1. Y<sub>2</sub>ZnNiO<sub>6</sub> (space group R-3): r2SCAN+U energy above hull 63 meV/atom, density 6.18 g/cm³
2. Rb<sub>2</sub>TbErTe<sub>4</sub> (space group P2/m): r2SCAN+rVV10 (remark: 4f levels left out) energy above hull 0.0 meV/atom, density 5.74 g/cm³
3. SrZrF6 (space group Fm-3m): DFT (r2SCAN) energy above hull 58 meV/atom, cohesive energy 5.70 eV/atom, density 2.79 g/cm³
4. CaPbI<sub>4</sub> (space group C2/m): r2SCAN+rVV10 energy above hull 1 meV/atom, cohesive energy 3.15 eV/atom, density 5.05 g/cm³, formation energy with spin-orbit coupling -1.236 eV/atom
5. MgSiF6 (space group P-31c): DFT (r2SCAN) energy above hull 21 meV/atom, cohesive energy 5.05 eV/atom, density 3.25 g/cm³
6. Sn2Se3S (space group Pm): r2SCAN+rVV10 energy above hull 6 meV/atom, cohesive energy 3.48 eV/atom, density 5.49 g/cm³, formation energy with spin-orbit coupling -0.451 eV/atom
7. AgCuVO<sub>4</sub> (space group Pnma): DFT (r2SCAN) energy above hull 11 meV/atom, cohesive energy 4.79 eV/atom, density 5.70 g/cm³
8. MnIrO<sub>6</sub> (space group C2): r2SCAN+rVV10 energy above hull 345 meV/atom, cohesive energy 4.34 eV/atom, density 5.84 g/cm³, formation energy with spin-orbit coupling -0.829 eV/atom, cohesive energy with spin-orbit coupling 4.26 eV/atom
9. C10H18Cl2CoN6 (space group P-1): r2SCAN+rVV10 energy above hull 156 meV/atom, cohesive energy 4.41 eV/atom, density 1.63 g/cm³
10. CaPdScO4 (space group C2/c): DFT (r2SCAN) energy above hull 91 meV/atom, cohesive energy 5.54 eV/atom, density 4.80 g/cm³
11. Cs2EuNb6Br18 (space group R-3): r2SCAN+rVV10 energy above hull 0.0 meV/atom, cohesive energy 4.04 eV/atom, density 5.17 g/cm³
12. Rb<sub>2</sub>Np<sub>3</sub>O<sub>8</sub>(TeO<sub>3</sub>)<sub>2</sub> (space group P-1): r2SCAN+U energy above hull 0.0 meV/atom, density 6.01 g/cm³
13. AgPbSbS<sub>3</sub> (space group P2<sub>1</sub>/c): DFT (r2SCAN) energy above hull 6 meV/atom, cohesive energy 3.24 eV/atom, density 5.96 g/cm³, formation energy with spin-orbit coupling -0.348 eV/atom [experiment: density 6.22 g/cm³ (freieslebenite, calculated from X-ray cell)]
14. Ag2AtF·H2O (space group P21): r2SCAN+rVV10 energy above hull 0.0 meV/atom, density 6.82 g/cm³, formation energy with spin-orbit coupling -0.842 eV/atom
15. Na<sub>3</sub>Li<sub>3</sub>CdCl<sub>8</sub> (space group R-3m): DFT (r2SCAN) energy above hull 12 meV/atom, cohesive energy 3.23 eV/atom, density 2.57 g/cm³
16. manganese(IV) oxide (MnO<sub>2</sub>) (space group R-3m): r2SCAN+U+rVV10 energy above hull 72 meV/atom, density 4.61 g/cm³ [experiment: MnO2 (pyrolusite, rutile type, P42/mnm): density 5.234 g/cm³ (298 K, X-ray density)]